InGaSSe [Pm] by HSE06+D3 -> unit-cell volume (8 atoms) 207.7 Å³, volume per atom 25.96 Å³
Ru2Al2Ge [P-3m1] by r2SCAN -> unit-cell volume 76.98 Å³, number of atoms in the cell 5, volume per atom 15.40 Å³